Computed values

We ran HSE on MgGa2SiN4 (I-42m) (anion: N) and found that its hydrolysis energy (forming NH3) is -1.29 eV per H₂O.